DFT results

[DFT (r2SCAN)] CsNb4O10 (space group No. 8): cell volume (60 atoms) = 1078 Å³
[SevenNet-0 (machine-learned potential)] InNbO4 (indium niobate) (space group No. 13): volume of the unit cell (12 atoms) = 151.6 Å³
[MACE-MPA-0 (machine-learned potential)] TiSiO4 (titanium orthosilicate) (space group No. 5): unit cell volume (36 atoms) = 575.6 Å³, volume per atom = 15.99 Å³
[DFT-PBEsol] GePbC (space group No. 164): volume of the conventional unit cell = 120.7 Å³, number of atoms in the cell = 6